N6Ti5Zr (C2/m, #12) / DFT (r2SCAN) / unit cell volume (Z = 2) 238.8 Å³
GePd3Si2Ti3 (P-6, #174) / DFT-PBEsol / unit cell volume 132.5 Å³ / number of formula units Z 1
Ni9O14 (R3, #146) / r²SCAN+U / unit-cell volume (hexagonal axes) 1890 Å³ / number of formula units Z 9 / volume per atom 9.130 Å³
Sc3CoC4H (Immm) / DFT (r2SCAN) / unit-cell volume (18 atoms) 178.6 Å³